DFT results

Crystal	Space group	Functional	Number of electrons in occupied 3d states per Sc atom	Number of electrons in occupied 4d states per Nb atom	Number of electrons in occupied 2p states per C atom	Band center ε_2p − E_F of occupied C states [eV]
Sc5NbC4	C2/m, no. 12	r2SCAN meta-GGA	1.7	3.8	3.4	-2.37